| formula | symmetry | method | result |
|---|---|---|---|
| triclinic KZn₂(HPO₄)(PO₄) | P-1, #2 | r2SCAN | elastic constant (C11) 74.2 GPa; elastic constant (C12) 30.4 GPa; elastic constant (C13) 33.1 GPa; elastic constant (C22) 70.8 GPa; elastic constant (C23) 35.1 GPa; elastic constant (C33) 66.3 GPa |
| ZrIr | Cmcm, no. 63 | r2SCAN | elastic constant (C44) 102 GPa; elastic constant (C55) 90.8 GPa; elastic constant (C66) 55.0 GPa |